r2SCAN+rVV10 predicts that the Sb(0001)/CdF$_2$(110) (fluorite type) interface (remark: this method failed a lab check: a work of adhesion's change between two substrates) has an ideal work of separation (W$_{sep}$) of 0.55 J/m2 and a W$_{adh}$ (upper limit 2 × metal surface energy) of 0.55 J/m2. r2SCAN gives As$_3$Mg$_2$PSn$_2$ in C2, No. 5 (temperature: 300) a κ$_L$ along the highest-κ direction at 300 K (r2SCAN, BTE) of 14.08 W/m·K, an average LTC at 300 K excluding isotope scattering, from r2SCAN Boltzmann transport calculations of 13.05 W/m·K, a Γ$_{4ph}$/Γ$_{total}$ of heat-carrying phonons at 300 K (r2SCAN, BTE) of 8.5 %, a phonon mean-free-path at a normalised accumulated thermal conductivity of 0.5 at 300 K (Peierls–Boltzmann equation, r²SCAN) of 214.6 nm, a lattice contribution to the thermal conductivity along a at 300 K (Boltzmann transport, r2SCAN functional) of 13.84 W/m·K and a component of the lattice thermal conductivity tensor along b at 300 K (DFT-r2SCAN, BTE) of 12.38 W/m·K. r2SCAN gives FO$_4$PTi in C2/c, No. 15 a lattice vibrational free energy at 50 K of 88 meV per atom, a lattice vibrational free energy at 100 K of 87 meV per atom, a lattice vibrational free energy at 200 K of 80 meV per atom, a lattice vibrational free energy at 298 K of 67 meV per atom, a lattice vibrational free energy at 600 K of -5 meV per atom and a lattice vibrational free energy at 1000 K of -153 meV per atom. HSE06+D3 predicts that a sheet of ZrBrCl in P21/m (2 layers) has a calculated smallest valence-to-conduction band gap at the same k-point of 1.034 eV and a harmonic mean of the directional hole effective masses of 0.892 m0. r2SCAN gives NaNb6Se8 in P-3 a magnetic moment per atom of 0.00 μB per atom. r2SCAN gives BiNbO$_6$Sc in P4$_2$nm, No. 102 a small-sphere absorption in water over the 400–700 nm range of 8.4 μm²/μm³ and a small-sphere absorption in water over the 700–1350 nm range of 5.0 μm²/μm³. PBEsol, at the ground state's structure gives Al$_4$Gd$_3$N$_7$O$_4$Si$_2$ in P4bm, No. 100 an estimated depth of the Ce³⁺ 5d level below the conduction band edge of 0.52 eV. GLLB-SC predicts that 10H-SiC in P3m1 has a calculated electronic band gap of 3.36 eV. Measurements on SiC (6H) find a band gap of 3.0 eV (indirect, approximate). r2SCAN+rVV10 gives a HfO$_2$(010) (Pbca)/NiWO$_4$(120) stack a separation work of 1.57 J/m2, a shortest interatomic distance across the interface of 1.94 angstrom and a potential step due to the interface dipole of 0.419 eV. r2SCAN+rVV10 predicts that Sb$_4$Sc$_2$V$_3$ in P6$_3$/mmc, No. 194 has a formation energy per atom of -0.49 eV per atom. r2SCAN gives Co$_2$RhSe$_4$ in P$\bar{1}$, No. 2 a zz component of the Co electric-field-gradient tensor in its principal axis system of -4.62 ×10²¹ V/m², a Co quadrupolar asymmetry parameter η$_Q$ of 0.51, a modulus of the cobalt nuclear quadrupole coupling e²Qq/h of 46.9 MHz, a highest zero-field quadrupole resonance frequency of the Co nuclei of 9.79 MHz, a zz component of the Rh electric-field-gradient tensor in its principal axis system of -3.19 ×10²¹ V/m² and a Rh quadrupolar asymmetry parameter η$_Q$ of 0.40. PET-MAD-S 1.6 (machine-learned potential) gives BiGePt$_2$ in Pbcm, No. 57 a volume of 20.0 Å^3/atom. r2SCAN predicts that W3GaAl3Ge2 in C2 has a C46 of -1.2 GPa. PBEsol+DMFT at 600 K with a fixed double counting, paramagnetic gives YMn2Ge2 in I4/mmm a DMFT gap in the paramagnetic phase of 0.0 eV, a highest DMFT-calculated instantaneous local moment along the quantization axis of 3.31 μB and a local magnetic moment at long times in dynamical mean-field theory of 3.02 μB. PBEsol predicts that NP$_3$Sr$_4$ in Cm, No. 8 (remark: doubtful: the cell and its end members may not have kept one structure) has an enthalpy of mixing ΔH$_{mix}$ from the C2/m end members SrN and SrP of 23.29 meV per atom. r2SCAN gives Ba$_4$Cu$_3$Zn in Pmm2, No. 25 a DOS at E$_F$ of 0.70 per eV per atom.